Crystal  Symmetry  Theory  Remark  Result
Sc₂RhGe₂  C2/m  DFT-r2SCAN  -  number of 3d electrons per scandium atom in filled states 1.8; Sc 3d-band center vs. EF (occupied states) -2.04 eV; number of 4d electrons per rhodium atom in filled states 8.4; Rh 4d-band center vs. EF (occupied states) -2.90 eV; number of 4s electrons per germanium atom in filled states 1.4; Ge 4s-band center vs. EF (occupied states) -9.18 eV
Sc₂InBN₄  R3m  DFT-PBEsol  without LO-TO splitting  highest optical phonon frequency at Γ 714 cm-1